Within r²SCAN+rVV10, Tl₂TiO₃ [P2₁/m, No. 11] is found to have an enthalpy of formation of -2.08 eV per atom.
Sc5AlIn2N8 [P2] was studied in PBE (remark: doubtful: it includes the strain energy of another functional's geometry), where its enthalpy of formation equals -1.24 eV per atom.
Within r²SCAN, Sr₃Al₂O₅Te [P2₁3, No. 198] is found to have an enthalpy of formation of -2.99 eV per atom.
Au4Zn3Al5 [P-42m] was studied in r²SCAN, where its enthalpy of formation equals -0.35 eV per atom.
When TiF3 (R-3c) is measured, the formation enthalpy is -1435 kJ/mol, or -3.718 eV/atom (298 K). Within r²SCAN+U, TiF₃ [Cmmm, No. 65] is found to have an enthalpy of formation of -3.66 eV per atom.
Ag₄B₃C [P6̄m2, No. 187] was studied in LAK (remark: doubtful: it includes the strain energy of another functional's geometry), where its enthalpy of formation equals 0.53 eV per atom.
Sr₂Zn₂As₃ [C2/m, No. 12] was studied in r²SCAN, where its enthalpy of formation equals -0.95 eV per atom.
Within r²SCAN, VFeB₂ [Imma, No. 74] is found to have an enthalpy of formation of -0.56 eV per atom.